Calculated properties

AlAgS2 (Amm2, #38)
functional: DFT-r2SCAN
unit-cell edge length a: 8.038 Å
lattice constant b: 7.651 Å
lattice parameter c: 11.00 Å
ρ: 3.909 g/cm3
⟨dNN⟩: 2.302 Å
lab value: AlAgS2 (chalcopyrite, I-42d): density = 3.94 g/cm³

half-Heusler SnPdHf (F-43m, #216), absolute temperature 300 K
functional: DFT-r2SCAN
median mean free path of heat carriers: 61 nm
median speed of heat-carrying phonons: 2.3 km s⁻¹
median lifetime of heat-carrying phonons: 19 ps